Simulation summary

At the PBEsol+D3(BJ) level, Zn3N2 (P63/mmc, hexagonal) shows a cell volume V of 112.6 Å³ and a number of formula units Z of 2. At the r2SCAN meta-GGA level, CdTiSO6 (P-31c, trigonal) shows a unit cell volume of 194.5 Å³, a number of atoms in the cell of 18 and a volume per atom of 10.80 Å³. At the DFT (PBEsol) level, fcc Pd shows a unit cell volume of 58.35 Å³ and a number of atoms in the cell of 4. At the DFT (PBEsol) level, HfRh2Pd (P4/mmm, tetragonal) shows a unit cell volume of 59.93 Å³ and a number of atoms in the cell of 4. According to r2SCAN meta-GGA, CaRhAs2 (Pnma) has a unit cell volume of 324.3 Å³, a number of formula units Z of 4 and a volume per atom of 20.27 Å³. At the PET-OMat-S (machine-learned potential) level, Ta2NbTiN4 (Pmm2, orthorhombic) shows a unit cell volume (Z = 1) of 85.73 Å³. At the PET-OMat-S (machine-learned potential) level, Ag2PdO2 (Immm, orthorhombic) shows a conventional cell volume (10 atoms) of 143.1 Å³ and a volume per atom of 14.31 Å³. According to r2SCAN+SOC, CuGeP2 (I-42d) has a unit cell volume of 297.2 Å³ and a number of atoms in the cell of 16. At the r2SCAN meta-GGA level, Ni19Ge12 (C2, monoclinic) shows a volume of the unit cell of 764.5 Å³ and a number of atoms in the cell of 62. At the PET-MAD-S 1.6 (machine-learned potential) level, YNi2Si2 (I4/mmm, tetragonal) shows a conventional cell volume of 147.8 Å³ and a number of formula units Z of 2. At the rSCAN level, body-centered cubic Au shows a conventional cell volume (2 atoms) of 35.60 Å³. At the HSE06 hybrid DFT level, CaPb2O5 (C2/c) shows a conventional cell volume of 496.8 Å³, a number of atoms in the cell of 32 and a volume per atom of 15.53 Å³. At the DFT (PBEsol) level, Sn2HgSeTe2 (C2, monoclinic) shows a unit cell volume of 337.2 Å³ and a number of atoms in the cell of 12. At the r2SCAN meta-GGA level, cubic CsSnBr3 (Pm-3m) shows a cell volume (Z = 1) of 199.4 Å³. According to DFT (PBEsol), La2IrCuC (P4/mmm) has a unit-cell volume (Z = 1) of 105.5 Å³. At the r2SCAN+rVV10 level, Be2ReO5F (P-1, triclinic) shows a unit cell volume of 221.4 Å³, a number of atoms in the cell of 18 and a volume per atom of 12.30 Å³. At the DFT (PBEsol) level, 4H-Ge (P63/mmc, hexagonal) shows a volume of the unit cell (8 atoms) of 185.3 Å³. According to r2SCAN meta-GGA, AlGa4NP4 (R3m, rhombohedral) has a cell volume V (hexagonal axes, Z = 3) of 546.9 Å³ and a volume per atom of 18.23 Å³. At the DFT-LDA level, Ca6Sn2NF (Fm-3m, cubic) shows a cell volume V (Z = 4) of 868.6 Å³. At the r2SCAN meta-GGA level, Fe2Co3Si (Cmmm, orthorhombic) shows a unit-cell volume of 133.7 Å³, a number of atoms in the cell of 12 and a volume per atom of 11.14 Å³. According to MACE-MPA-0 (machine-learned potential), URhGa5 (P4/mmm, tetragonal) has a unit cell volume (Z = 1) of 128.6 Å³. According to r2SCAN+rVV10, PbZn3Se3Te (P3m1, trigonal) has a unit-cell volume of 213.8 Å³ and a number of atoms in the cell of 8. At the DFT (PBEsol) level, ScRhNiHg (F-43m, cubic) shows a unit-cell volume of 247.7 Å³, a number of formula units Z of 4 and a volume per atom of 15.48 Å³. At the DFT-LDA level, Nb3Cu (Pm-3n, cubic) shows a unit cell volume of 126.4 Å³ and a number of atoms in the cell of 8.